Computed values

Formula, Space group, Theory, Bulk resistivity at room temperature [micro-ohm cm]
rhombohedral Al3 Mg2 Zn1, "R-3m, rhombohedral", r2SCAN meta-GGA, 8.7
tetragonal Au1 Mg3 Pt2, "P4/mmm, tetragonal", PBEsol+SOC, 5.7
La7Ni16, I-42m, r2SCAN meta-GGA, 170.0
hexagonal Ga1 Sn1 Sr1, "P6_3/mmc, hexagonal", r2SCAN meta-GGA, 71.0